Computed values

compound; space group; system; method; remark; result
monoclinic hafnium oxide; P21/c, no. 14; Sn_{Hf}–V_{Hf} pair; HSE; "the host may rearrange around Sn_Hf–v_Hf(0); Sn_Hf–v_Hf can rearrange into a lower defect; the host may rearrange around v_Hf(0)"; pairing energy (energy released on pairing) for Sn_{Hf}^{×} + V_{Hf}^{×} ⇌ (Sn_{Hf}–V_{Hf})^{×} -0.65 eV
α-quartz silica; P3221, no. 154; C_{O}–Mg_{Si} pair; HSE; C_O–Mg_Si(+1) may not be converged; pairing energy (energy released on pairing) for Fermi level in the middle of the gap 2.92 eV
beta-gallium oxide; -; Cl_{O}–Zn_{Ga} pair; PBE0; -; "pairing energy (energy released on pairing) for Cl_{O}^{•} + Zn_{Ga}^{•} ⇌ (Cl_{O}–Zn_{Ga})^{••} 0.19 eV; pairing energy (energy released on pairing) for Cl_{O}^{•} + Zn_{Ga}^{×} ⇌ (Cl_{O}–Zn_{Ga})^{•} 0.53 eV; pairing energy (energy released on pairing) for Cl_{O}^{•} + Zn_{Ga}′ ⇌ (Cl_{O}–Zn_{Ga})^{×} 0.99 eV"
hexagonal gallium nitride; -; Ca_{Ga}–H_{i} pair; HSE; -; "pairing energy (energy released on pairing) for Ca_{Ga}^{×} + H_{i}^{•} ⇌ (Ca_{Ga}–H_{i})^{•} 1.13 eV; pairing energy (energy released on pairing) for Ca_{Ga}′ + H_{i}^{•} ⇌ (Ca_{Ga}–H_{i})^{×} 1.58 eV"